First-principles data

crystal	space group	system	theory	c-axis lattice parameter [Å]	volumetric mass density [g/cm3]	average nearest-neighbor distance [Å]	shortest Au nearest-neighbour distance [Å]	longest Au bond length in the first coordination shell [Å]	mean strain normal to the load axis [%]
Ta2Au3	I4/mmm	-1% uniaxial strain along [100]	r2SCAN	20.66	18.24	2.868	2.865	3.003	0.324